{"compound": "SrHg6Te", "space_group": "Cmcm", "method": "r²SCAN+rVV10", "cell volume [Å³]": 901.8, "number of atoms in the cell": 32}
{"compound": "GeSiO4", "space_group": "Ima2, No. 46", "method": "PET-OMat-S (machine-learned potential)", "unit cell volume [Å³]": 502.1, "number of formula units Z": 4, "volume per atom [Å³]": 20.92}
{"compound": "Y7GaN8 (yttrium gallium nitride)", "space_group": "P-6m2, No. 187", "method": "PET-OMAD-S (machine-learned potential)", "volume of the conventional unit cell (Z = 1) [Å³]": 258.6, "volume per atom [Å³]": 16.16}
{"compound": "LuBiCl6 (lutetium bismuth chloride)", "space_group": "C2, No. 5", "method": "r²SCAN+rVV10", "volume of the unit cell (16 atoms) [Å³]": 474.1, "volume per atom [Å³]": 29.63}
{"compound": "stannite SnHgCu2S4", "method": "PET-OMat-S (machine-learned potential)", "cell volume [Å³]": 350.0, "number of formula units Z": 2, "volume per atom [Å³]": 21.88}
{"compound": "SrAgO2 (strontium silver oxide)", "space_group": "P4/mmm, No. 123", "method": "BEEF-vdW", "volume of the unit cell [Å³]": 62.76, "number of formula units Z": 1}
{"compound": "Zr2Fe2Rh2GaAl", "space_group": "P-4m2", "method": "r2SCAN", "unit cell volume [Å³]": 122.1, "number of atoms in the cell": 8}
{"compound": "Cr9Si7 (chromium silicide)", "space_group": "P312, No. 149", "method": "r2SCAN", "unit cell volume [Å³]": 199.5, "number of formula units Z": 1}
{"compound": "intermetallic Ca3Ag2Zn", "space_group": "Cmmm, No. 65", "method": "BEEF-vdW", "volume of the conventional unit cell [Å³]": 318.2, "number of atoms in the cell": 12}
{"compound": "BaAuO2", "space_group": "Cmmm", "method": "GAM", "unit-cell volume [Å³]": 304.7, "number of formula units Z": 4}
{"compound": "intermetallic IrPt2NiAl4", "space_group": "Cmmm, No. 65", "method": "PBEsol", "cell volume (Z = 2) [Å³]": 214.8}
{"compound": "V3SBr7", "space_group": "Cm, No. 8", "method": "r²SCAN+U+rVV10", "cell volume V [Å³]": 560.1, "number of formula units Z": 2}
{"compound": "NH3S4Cl2", "space_group": "P-1, No. 2", "method": "r²SCAN+D4", "unit cell volume (Z = 2) [Å³]": 367.2}
{"compound": "W3ReO12 (tungsten rhenium oxide)", "space_group": "Cm, No. 8", "method": "PBEsol", "unit cell volume (Z = 2) [Å³]": 439.7}
{"compound": "ZnAl2As2Te", "space_group": "Pmn21", "method": "r2SCAN", "unit-cell volume [Å³]": 295.3, "number of atoms in the cell": 12}
{"compound": "YHS2", "space_group": "Pmn21, No. 31", "method": "rVV10", "cell volume (8 atoms) [Å³]": 172.7, "volume per atom [Å³]": 21.59}
{"compound": "ZnCd3SeS3", "space_group": "Pmm2, No. 25", "method": "Stillinger-Weber (force field)", "conventional cell volume [Å³]": 194.3, "number of formula units Z": 1}
{"compound": "Si3GeC4", "space_group": "Pm-3m, No. 221", "method": "PBE", "unit cell volume (8 atoms) [Å³]": 71.39, "volume per atom [Å³]": 8.924}
{"compound": "Al4BSb5", "space_group": "R3m", "method": "r2SCAN", "cell volume (hexagonal axes, 30 atoms) [Å³]": 818.8}
{"compound": "BiOF", "space_group": "P42/m", "method": "HSE06", "unit cell volume (12 atoms) [Å³]": 225.0}
{"compound": "HgMg5S4Se2", "space_group": "P3m1, No. 156", "method": "SevenNet-0 (machine-learned potential)", "unit cell volume (Z = 1) [Å³]": 300.3, "volume per atom [Å³]": 25.03}
{"compound": "intermetallic CaFe2Ga9", "space_group": "P6/mmm, No. 191", "method": "r2SCAN", "cell volume V [Å³]": 201.7, "number of atoms in the cell": 12}
{"compound": "tetragonal TiPbO3", "space_group": "P4mm, No. 99", "method": "PBE", "remark": "doubtful: it relaxed to a cell whose proportions differ from the given one's by over 8%", "volume of the unit cell (5 atoms) [Å³]": 70.48}
{"compound": "BiIn2Te4", "space_group": "R-3m", "method": "optB86b-vdW", "cell volume (hexagonal axes) [Å³]": 675.8, "number of formula units Z": 3, "volume per atom [Å³]": 32.18}
{"compound": "Ba2SbPO6", "space_group": "Fm-3m, No. 225", "method": "PBE", "volume of the conventional unit cell (Z = 4) [Å³]": 542.7, "volume per atom [Å³]": 13.57}
{"compound": "Cu2FeSnS4", "space_group": "I-42m", "method": "PBE", "conventional cell volume [Å³]": 323.2, "number of formula units Z": 2}
{"compound": "RhCu3Ga3", "space_group": "P63/m", "method": "PBEsol", "conventional cell volume [Å³]": 181.6, "number of formula units Z": 2}
{"compound": "SrCaCd2O4 (strontium calcium cadmium oxide)", "space_group": "Cmmm, No. 65", "method": "r2SCAN", "unit cell volume [Å³]": 226.2, "number of atoms in the cell": 16, "volume per atom [Å³]": 14.14}
{"compound": "α-Zn3P2", "method": "AM05", "volume of the conventional unit cell (Z = 8) [Å³]": 716.4}
{"compound": "In4SiGe3O14", "space_group": "P1, No. 1", "method": "PBEsol", "conventional cell volume [Å³]": 277.5, "number of formula units Z": 1, "volume per atom [Å³]": 12.61}
{"compound": "InTeS", "space_group": "Cmcm", "method": "PBEsol", "unit cell volume (12 atoms) [Å³]": 307.7}
{"compound": "In4GaAlP6 (indium gallium aluminum phosphide)", "space_group": "Pm, No. 6", "method": "PET-OMat-S (machine-learned potential)", "conventional cell volume (12 atoms) [Å³]": 293.2}